1. La6Sn3N2 (space group I4/mmm, No. 139): r²SCAN magnetic moment per formula unit 0.00 μB
2. EuLu2O4 (space group Pnma, No. 62): r²SCAN (remark: the magnetic order is undecided) total spin moment 0.00 μB per formula unit
3. Mn5Al6 (space group Immm): HSE12s (remark: doubtful: it relaxed to a cell whose proportions differ from the given one's by over 8%) net moment per formula unit 19.26 μB
4. FeRh3 (space group P6_3/mmc, No. 194): r²SCAN total spin moment per formula unit 0.00 μB
5. Cs2Ta4O11 (space group R-3m): r²SCAN total magnetic moment per formula unit 0.00 Bohr magnetons
6. EuMgSi (space group Pnma): r²SCAN net moment 7.00 μB/formula unit
7. scheelite-type CaSeO4: r²SCAN total magnetic moment 0.00 μB/formula unit
8. MnCr2Se4 (space group C2/m): r2SCAN+rVV10 magnetic moment 0.00 μB per formula unit